First-principles data

We ran r2SCAN meta-GGA on Pt6Pd2La2Sb in Amm2, no. 38 and found that its density of states at the Fermi level with spin-orbit coupling is 0.46 per eV per atom.

When NbP4S10Cl5 in P-1, no. 2 is calculated with r2SCAN+rVV10, the effective hole mass 24° away from the [11−1] direction is 2.4 m0, the effective hole mass 22° away from the [1−1−1] direction is 6.7 m0 and the effective mass of holes at 23° to the a-axis is 13 m0.

When Cs2Ru(NO)Cl5·2H2O in P2_1/c, no. 14 is calculated with r2SCAN meta-GGA, the E above hull is 15 meV/atom, the E_coh is 3.54 eV/atom and the density is 3.07 g/cm3.

When SnRhTa in F-43m, no. 216 is calculated with PET-MAD-S 1.6+D3(BJ) (machine-learned potential), the lowest ω_opt(Γ) (< 0 if imaginary) is 168.5 cm-1, the orientation-averaged phonon thermal conductivity at room temperature is 21.43 W/mK and the isotopically pure lattice thermal conductivity κ_pure at room temperature, averaged over x, y and z is 21.83 W/mK.

When LaAlS3 in P21/c is calculated with r2SCAN meta-GGA, the effective mass of electrons is 0.92 m0.

When a neutral H interstitial in Nb2Zr3N5 in C2/m, no. 12 (30 atoms/cell) is calculated with OFR2, the D(E) averaged from about 0.4 eV below to about 0.4 eV above E_F is 0.305 states/eV per atom.

We ran r2SCAN meta-GGA on NbSbTe in P4/nmm (on the lattice of PuSbTe) and found that its D(E) averaged from about 0.2 eV below to about 0.2 eV above E_F is 1.018 states/eV per atom.

When a Ga vacancy defect paired with a C substitutional on Ga in wurtzite GaN in P6_3mc, no. 186 is calculated with HSE06 hybrid DFT, the net spin magnetic moment m_s at defect charge 0 is 2 μ_B, the net spin magnetic moment m_s at defect charge -1 is 1 μ_B and the net spin magnetic moment m_s at defect charge -2 is 0 μ_B.

When Au2Mg9Ba in I4_1/amd, no. 141 is calculated with r2SCAN meta-GGA, the imaginary part of the dielectric constant due to interband transitions at 0.5 eV is 97, the imaginary part of the dielectric constant due to interband transitions at 0.75 eV is 70, the imaginary part of the dielectric constant due to interband transitions at 1 eV is 53, the imaginary part of the dielectric constant due to interband transitions at 1.25 eV is 40, the imaginary part of the dielectric constant due to interband transitions at 1.5 eV is 31 and the imaginary part of the dielectric constant due to interband transitions at 2 eV is 17.

We ran HLE17 on TiSe2Cl2 in P-1, no. 2 and found that its theoretical E_gap is 0.97 eV.

We ran r2SCAN meta-GGA on La3PdGa5O14 in P321 and found that its E above hull is 0.0 meV/atom, its E_coh is 5.50 eV/atom and its density is 6.01 g/cm3.

We ran r2SCAN meta-GGA on Ru2BaB2 in I4/mmm, no. 139 and found that its size of the Ru NMR quadrupolar coupling C_Q is 186 MHz, its highest-frequency Ru NQR line is 55.8 MHz, its electric field gradient (EFG) V_zz at boron nuclei is 1.72 ×10²¹ V/m², its B quadrupolar asymmetry parameter η_Q is 0.00, its size of the B NMR quadrupolar coupling C_Q is 1.69 MHz and its highest-frequency B NQR line is 0.843 MHz.

We ran PET-OMat-S (machine-learned potential) on Cu2LiMg3 in P4/mmm, no. 123 and found that its lowest ω_opt(Γ) (< 0 if imaginary) is 90.78 cm-1.

When bulk Fe2YGe2 (ThCr2Si2 type, I4/mmm) is measured, the band gap is 0 eV (a metal, no gap). When the (100) facet of Fe2YGe2 in I4/mmm, no. 139 (7.9 Å slab) is calculated with optB88-vdW, the theoretical E_gap is 0.00 eV.

When CoNi5Ga3GeAs2 in Pmn21 is calculated with r2SCAN meta-GGA, the density is 8.20 g/cm3, the E_coh is 4.13 eV/atom and the DOS at E_F is 0.291 per eV per atom.

When La3PbC in Pm-3m is calculated with PBEsol + SOC, the T_c (μ* = 0.10) is 5.1 K and the T_c (μ* = 0.16) is 2.8 K.